First-principles data

| crystal | space group | system | theory | neptunium isomer shift referenced to NpAl2 [mm/s] |
|---|---|---|---|---|
| tetragonal Ni2NpSi2 | I4/mmm | neptunium-237 Mössbauer spectra | r2SCAN meta-GGA | 7 |
| monoclinic NpAgCsBr5 | C2/c | neptunium-237 Mössbauer spectra | r2SCAN meta-GGA | 29 |
| monoclinic NpY2Li3Se6 | C2/m | neptunium-237 Mössbauer spectra | r2SCAN meta-GGA | 23 |
| monoclinic NpCu3Rb2F12 | C2 | neptunium-237 Mössbauer spectra | r2SCAN+rVV10 | -3 |